crystal; space group; functional; nearest neighbours (Cu–O) [Å]; nearest neighbours (Pr–O) [Å]
T′-CuPr2O4; I4/mmm; r2SCAN+U; 1.99; 2.36